La$_{8}$O$_{3}$N$_{4}$ (C2/m)
functional: HSE
calculated bandgap energy: 0.00 eV

YBiWO$_{6}$ (P$\bar{3}$1c)
functional: r²SCAN
E$_{g}$ (r2SCAN, no SOC): 1.92 eV
measured: YBiWO6 (phase not stated): band gap 2.71 eV